Re2PCl13 [P21/m] by r²SCAN+rVV10 => incompressibility 12 GPa
ScPtAg2 [I4/mmm, #139] by r²SCAN => incompressibility 131 GPa
LaRhPoO6 [P312, #149] by PET-MAD-S 1.6 (machine-learned potential) => incompressibility 127 GPa
Ba2PrSbO6 [Fm-3m, #225] by r²SCAN => incompressibility 135 GPa
ThMn12-type titanium dodecaberyllide by r²SCAN, Reuss's bound at 300 K => incompressibility 122 GPa; vs experiment: bulk modulus 134 GPa (298 K, adiabatic)
ordered Ba0.5Sr0.5SnN2 [I-4, #82] by GGA-PBEsol => incompressibility 87 GPa
Nb4GaAlC2 [P-6m2] by r²SCAN => incompressibility 187 GPa
MgW4O12 [P1, #1] by r²SCAN+U => incompressibility 108 GPa
LaMgGeF [P4/nmm] by r²SCAN => incompressibility 75 GPa
SrCuScS3 [P21/m] by r²SCAN => incompressibility 65 GPa
Ba2AgIn4Al3 [P-4m2] by HSE => incompressibility 46 GPa
Ti5Co4Pt [P4/mmm, #123] by r²SCAN => incompressibility 167 GPa